{"formula": "Y3ZrAl8", "sg": "P3m1", "xc": "r²SCAN", "energy above hull [meV/atom]": 30, "cohesive energy [eV/atom]": 4.46, "states at Fermi level [per eV per atom]": 0.46, "unenhanced Sommerfeld coefficient [mJ/(mol K²)]": 13.1, "density [g/cm³]": 4.07}